Computed values

DFT-r2SCAN predicts that InAlAsSb (No. 25) has a volume of the conventional unit cell of 229.0 Å³ and a number of formula units Z of 2.
PET-OMAD-S (machine-learned potential) gives Nb6CN5 (No. 12) a volume of the conventional unit cell of 255.7 Å³ and a number of formula units Z of 2.
PET-OMat-S (machine-learned potential) gives CaAuHg3 (No. 107) a volume of the unit cell of 259.6 Å³ and a number of formula units Z of 2.
r2SCAN+rVV10 gives CuInHfTe3 (P21/m) a volume of the unit cell of 336.6 Å³ and a number of atoms in the cell of 12.
SevenNet-0 (machine-learned potential) gives Heusler TiCo2Sn a volume of the unit cell (Z = 4) of 225.9 Å³.
r2SCAN+rVV10 predicts that NaNi2AlO6 (C2/m) has a conventional cell volume of 217.0 Å³ and a number of formula units Z of 2.
DFT-PBEsol gives Ga3AlN4 (No. 215) a unit cell volume of 89.09 Å³ and a number of formula units Z of 1.
DFT-PBEsol gives FeIr3PtNi3 (No. 115) a unit-cell volume of 100.2 Å³, a number of atoms in the cell of 8 and a volume per atom of 12.52 Å³.
DFT-PBE gives Ta2Nb2CrWN6 (P-6) (remark: doubtful) a volume of the conventional unit cell (12 atoms) of 132.4 Å³ and a volume per atom of 11.03 Å³.
DFT (LDA) gives RhCo (No. 65) a unit cell volume of 48.62 Å³ and a number of atoms in the cell of 4.
MS1 gives Ca2LaInSe3S (No. 6) a unit cell volume of 225.5 Å³ and a number of atoms in the cell of 8.
DFT-r2SCAN gives La4RuIn (No. 216) a unit cell volume of 2882 Å³ and a number of atoms in the cell of 96.
DFT-PBEsol predicts that Sn2GeTe3 (No. 15) has a volume of the unit cell of 699.0 Å³ and a number of atoms in the cell of 24.
vdW-DF3-opt2 gives GaAlPBi (No. 156) a volume of the unit cell (Z = 1) of 103.5 Å³.
MACE-MPA-0 (machine-learned potential) gives Rh4NiPdZn6 (I4/mmm) a volume of the unit cell (24 atoms) of 328.6 Å³.
PET-MAD-S 1.6 (machine-learned potential) predicts that Zn2Cd4SeTe5 (No. 156) has a conventional cell volume of 381.9 Å³ and a number of atoms in the cell of 12.